Calculated properties

We ran GGA-PBEsol on Ni4GaAs3 [P-6m2] and found that its cell volume is 110.0 Å³, its number of atoms in the cell is 8 and its volume per atom is 13.75 Å³.
When Y6NiPt3Ag6 [P-6] is calculated with r²SCAN, the cell volume (16 atoms) is 343.7 Å³.
We ran GGA-PBEsol on Zn2OS [I-42d, No. 122] and found that its cell volume is 240.8 Å³, its number of formula units Z is 4 and its volume per atom is 15.05 Å³.
When Ti2NiP2 [Cmc2_1, No. 36] is calculated with r²SCAN, the cell volume is 279.8 Å³, the number of atoms in the cell is 20 and the volume per atom is 13.99 Å³.